DFT results

InGaAlSb3 (Imm2), at 300 K by r2SCAN+rVV10 → lattice contribution to the thermal conductivity along a within one grain of size 100 nm 6.7 W/(m K), phonon thermal conductivity in the b direction inside one 100 nm grain 6.9 W/(m K), phonon thermal conductivity in the c direction inside one 100 nm grain 3.1 W/(m K)
Fr4O5Te (I4) by r2SCAN+rVV10 → electron effective mass m* 0.36 m_0
cubic gallium(III) antimonide, Te_Sb-V_Ga complex by DFT-HSE06 (remark: shallow levels aren't counted) → q_max (most positive stable charge) 0 e, minimum stable charge -2 e
wolframite-type gallium orthotantalate (#13), Mg_Ga, in the growth that favours it most by r2SCAN with HSE06 band edges → defect formation energy at the valence band maximum (q = +1) 1.20 eV, defect formation energy at the valence band maximum (q = 0) 1.81 eV, defect formation energy at the valence band maximum (q = -1) 2.73 eV
alluaudite NaFe3(PO4)3 by r2SCAN+U → E(VB) − E(VB−1) in the spin channel of the valence-band maximum 0.00 eV
tetragonal La3Si6N11 (#100), ion: Cu, by: interstitial, directions: 1 by a search for hops corrected in HSE06 (with a learned potential, which alone relaxed some or all structures) → HSE06 migration barrier of interstitial Cu along the lowest-energy path 3.47 eV
orthorhombic NbPt2 (#71), +1.5% shear strain between [100] and [001] by DFT-HSE06 → calculated bandgap 0.0 eV
cubic LiMn2Si (#225) by DFT-r2SCAN → ρ 4.72 g/cm3, formation energy ΔE_cp relative to the most competing phases 74 meV/atom, cohesion energy 3.40 eV atom⁻¹, density of states at the Fermi energy 0.30 per eV per atom
amorphous Zr63Ti37 by DFT-r2SCAN (remark: a learned potential made the glass; some cells are partly ordered) → mass density 5.92 g/cm3
tetragonal Mn4Pd (#139) by PET-OMat-S (machine-learned potential) (remark: not the ground state) → E_form 0.0 eV atom⁻¹
BaLa2Al2TiO9 (P3c1), metal: Al by DFT-r2SCAN → lower limit of the electrochemical stability window vs. Al 0.22 V, gravimetric aluminum storage capacity in the initial reduction step 91 mAh/g, oxidation potential vs. Al metal 2.89 V, Q_ox (first step, Al extraction) 243 mAh/g
La2Pd4AuSi3 (P-4m2) by DFT-r2SCAN → Pd–Si nearest-neighbor distance 2.37 Å, Pd–Au nearest-neighbor distance 2.65 Å, La–Pd nearest-neighbor distance 3.21 Å
rhombohedral Tl2NiHfO6 (#146) by r2SCAN+U → Hf–O nearest-neighbor distance 2.05 Å, Ni–O nearest-neighbor distance 2.08 Å, Tl–O nearest-neighbor distance 2.17 Å
K-jarosite (KFe3(SO4)2(OH)6) by r2SCAN+U → n(S 3p) per atom summed over filled states 1.2, barycentre of the filled part of the S 3p band referenced to the valence band edge E_v -6.90 eV, n(O 2p) per atom summed over filled states 5.0, barycentre of the filled part of the O 2p band referenced to the valence band edge E_v -3.57 eV
monoclinic TiTeSe4 (#10) by r2SCAN+rVV10 → titanium electric field gradient (V_zz) -1.51 ×10²¹ V/m², electric field gradient asymmetry η at the titanium nucleus 0.37, magnitude of e²qQ/h at the Ti site 9.01 MHz, highest nuclear quadrupole resonance frequency of titanium 1.90 MHz, tellurium electric field gradient (V_zz) 7.12 ×10²¹ V/m², electric field gradient asymmetry η at the tellurium nucleus 0.02
NiSiP2 (P-4m2) by GAM → E_form -0.1 eV atom⁻¹
tetragonal Sr4CaFe2O6S2 (#115) by DFT-r2SCAN → m_e* in the ab plane 10 m_0
beta′-CuZn by DFT-r2SCAN → E_form -0.1 eV atom⁻¹ [observed: formation enthalpy = -23.45 kJ/mol (β′, 298 K)]
ScGeTe4 (Cmc21), (010) surface by r2SCAN+D4 → E_surf 0.2 J m⁻²
bilayer with ZrNI on top of WSSe by r2SCAN+rVV10 with HSE06 band edges → ΔE_c (ZrNI relative to WSSe) -0.903 eV
trigonal LaLi2InO4 (#164) by DFT-HSE06 → calculated minimum direct energy gap 3.392 eV
hexagonal Y3Mg3PdCuAg (#174) by DFT-r2SCAN (remark: metallic, and in good metals electrons carry most of the heat) → Pugh ratio (K/G) 3.03, longitudinal sound velocity v_L 4.29 km s⁻¹, sound velocity v_T (shear mode) 2.05 km s⁻¹, Debye velocity 2.31 km s⁻¹, Θ_D 245 K, lower limit of lattice thermal conductivity 0.59 W/(m K)
trigonal SnZr3Se6Te2 (#156), at 4.5 GPa by rev-vdW-DF2 → volume per atom 24 Å3/atom
monoclinic CaMnO2 (#11) by r2SCAN+U → electron effective mass m* 0.40 m_0
orthorhombic V5P2N (#55) by DFT-r2SCAN → lightness (L*) 81, redness (a*) -1, color parameter b* 2, C* (CIELAB color) 2
monoclinic LaGaSi (#12) by r2SCAN+D4+SOC → E_form -0.6 eV atom⁻¹
LaYS2 (P4/mmm) by DFT-PBEsol → elastic stiffness constant C13 24.54 GPa, elastic stiffness constant C33 240.2 GPa, elastic stiffness constant C44 21.26 GPa, polarization-averaged intraband plasma energy 6.168 eV, bare in-plane plasma frequency ω_p,ab 6.144 eV, c-axis unscreened plasma energy 6.215 eV
monoclinic Rb2Ba3Cu2Sb2S10 (#12) by r2SCAN+rVV10 → phonon free energy at 50 K 28 meV/atom, phonon free energy at 100 K 22 meV/atom, phonon free energy at 200 K -1 meV/atom, phonon free energy at 298 K -36 meV/atom, phonon free energy at 600 K -184 meV/atom, phonon free energy at 1000 K -440 meV/atom
rhombohedral CdS (cadmium(II) sulfide) (#160) by r2SCAN+rVV10 → energy separation ΔE to the next valence band 0.00 eV
tetragonal CaRuSn (#129) by DFT-r2SCAN → orbital-resolved DOS at E_F for Ca 3d (eV⁻¹ per Ca atom) 0.12, orbital-resolved DOS at E_F for Ru 4d (eV⁻¹ per Ru atom) 0.42, orbital-resolved DOS at E_F for Sn 5s (eV⁻¹ per Sn atom) 0.019, orbital-resolved DOS at E_F for Sn 5p (eV⁻¹ per Sn atom) 0.27
MAX-phase Ti2AlN(0001)/trigonal PtSe2(0001) stack by r2SCAN+rVV10 → ideal work of separation (W_sep) 2.74 J m⁻², shortest film–substrate distance 2.36 Å, work function difference (Ti2AlN minus PtSe2) -0.0820 eV
Hg3SnO2F6 (P-3m1) by DFT-HSE06 → calculated direct gap E_g^dir 3.53 eV, calculated band gap in the presence of spin-orbit coupling 3.32 eV, calculated direct gap E_g,dir with spin-orbit coupling included 3.32 eV